compound & space group & functional & remark & result \\
\hline
Sc5CN4 & I4/m & DFT (r2SCAN) & - & volume of the unit cell (Z = 2) 233.0 Å³; volume per atom 11.65 Å³ \\
Hf8FeCoZn2 & I4/mmm, #139 & hybrid DFT (HSE06) & doubtful & volume of the unit cell 459.0 Å³; number of atoms in the cell 24 \\
Pb3SnTi2O9 & Cmmm, #65 & DFT (PBEsol) & - & volume of the unit cell (Z = 2) 377.4 Å³; volume per atom 12.58 Å³ \\
YbBO3 & R-3c & DFT (r2SCAN) & - & conventional cell volume (hexagonal axes, Z = 6) 342.3 Å³ \\